Calculated properties

scheelite ScVO4 by MS-B86bl → unit cell volume 258.8 Å³, number of formula units Z 4
Nb2 O6 V1 in P42/mnm, #136 by r2SCAN → volume of the conventional unit cell (Z = 2) 205.7 Å³
Cu1 In2 Li1 S4 in I-4, #82 by r2SCAN → unit-cell volume (16 atoms) 350.7 Å³, volume per atom 21.92 Å³
YRh2Ga2 in Fmmm by HISS → cell volume 350.5 Å³, number of formula units Z 4
Hf1 Si1 Zr1 in I4/mmm, #139 by WC → cell volume (Z = 4) 225.9 Å³
F1 I1 O2 in Cc, #9 by SevenNet-0+D3(BJ) (machine-learned potential) → unit cell volume (16 atoms) 260.3 Å³
BaRh2 in P63/mmc by r2SCAN → conventional cell volume (12 atoms) 243.0 Å³
In1 Mg3 Te4 in Pm-3m, #221 by r2SCAN → unit cell volume 219.8 Å³, number of formula units Z 1
O3 Ru1 in P6322, #182 by MACE-MPA-0 (machine-learned potential) → volume of the conventional unit cell 88.97 Å³, number of formula units Z 2
Si12 V5 in C2, #5 by r2SCAN → conventional cell volume 460.0 Å³, number of formula units Z 2
CdZnSe2 in Amm2 by OFR2 → volume of the unit cell 176.9 Å³, number of formula units Z 2
RhCuAl2 in Fm-3m by PBE → conventional cell volume 217.5 Å³, number of formula units Z 4
orthorhombic perovskite YScO3 by HSE06 → cell volume (20 atoms) 244.0 Å³
In1 Na2 O4 Y1 in P2/m, #10 by r2SCAN → unit cell volume (8 atoms) 104.6 Å³
chalcopyrite NaPN2 in I-42d by PET-OMat-S (machine-learned potential) → cell volume V (Z = 4) 176.2 Å³
Cd2 S1 Se1 in Pmmn, #59 by PET-OMAD-S (machine-learned potential) → volume of the unit cell 168.3 Å³, number of formula units Z 2, volume per atom 21.04 Å³